Simulation summary

compound, space group, functional, volume of the conventional unit cell [Å³], number of formula units Z
RbTlPbTe3, Cmcm, r2SCAN+rVV10, 898.1, 4